At the HSE06+SOC level, electron transport in triclinic InPSeS3 [P1] shows a highest power factor over relaxation time (with a coefficient of at least 100 microvolt per K, 300 K) of 8.8 ×10¹⁰ W/(m K² s).
At the HSE06+SOC level, p-type conduction in monoclinic YSb3S6 [P21/m] shows a highest power factor over relaxation time (300 K) of 6.2 ×10¹⁰ W/(m K² s), a highest power factor over relaxation time (600 K) of 10 ×10¹⁰ W/(m K² s) and a highest power factor over relaxation time (900 K) of 14 ×10¹⁰ W/(m K² s).
According to HSE06+SOC, electron transport in rhombohedral BaMg2(PO4)2 [R-3] has a highest power factor over relaxation time (300 K) of 2.8 ×10¹⁰ W/(m K² s), a highest power factor over relaxation time (600 K) of 7.6 ×10¹⁰ W/(m K² s) and a highest power factor over relaxation time (900 K) of 14 ×10¹⁰ W/(m K² s).
At the r2SCAN+SOC level, p-type conduction in rhombohedral La3SnO6 [R-3] (remark: The holes are so heavy that they may hop rather than move in bands, which the calculation assumes) shows a highest power factor over relaxation time (300 K) of 4.8 ×10¹⁰ W/(m K² s), a highest power factor over relaxation time (600 K) of 3.5 ×10¹⁰ W/(m K² s) and a highest power factor over relaxation time (900 K) of 2.6 ×10¹⁰ W/(m K² s).
According to HSE06+SOC, electron transport in tetragonal germanium(II) sulfide [P4/nmm] has a highest power factor over relaxation time (300 K) of 57 ×10¹⁰ W/(m K² s), a highest power factor over relaxation time (600 K) of 130 ×10¹⁰ W/(m K² s) and a highest power factor over relaxation time (900 K) of 210 ×10¹⁰ W/(m K² s).
At the HSE06+SOC level, holes in ZnSnF6 [R-3] shows a highest power factor over relaxation time (300 K) of 35 ×10¹⁰ W/(m K² s), a highest power factor over relaxation time (600 K) of 45 ×10¹⁰ W/(m K² s) and a highest power factor over relaxation time (900 K) of 43 ×10¹⁰ W/(m K² s).
According to r2SCAN+SOC, p-type conduction in cubic BaPdSi [P213] (remark: The undoped crystal's own electrons and holes change the coefficient by 10 μV/K or more up to 10²¹ per cm³ at 300 K, up to 10²¹ at 600 K and up to 10²¹ at 900 K, and the second set's often at heavier doping and lower temperature too. Those values hang on the overlap, and on giving electrons and holes the same relaxation time. HSE06 gives these bands no gap) has a highest power factor over relaxation time (300 K) of 0.83 ×10¹⁰ W/(m K² s), a highest power factor over relaxation time (600 K) of 4.1 ×10¹⁰ W/(m K² s) and a highest power factor over relaxation time (900 K) of 9.2 ×10¹⁰ W/(m K² s).
At the r2SCAN+SOC level, p-type conduction in monoclinic Cd3Se2S [Cc] shows a highest power factor over relaxation time (300 K) of 8.6 ×10¹⁰ W/(m K² s), a highest power factor over relaxation time (600 K) of 28 ×10¹⁰ W/(m K² s) and a highest power factor over relaxation time (900 K) of 48 ×10¹⁰ W/(m K² s).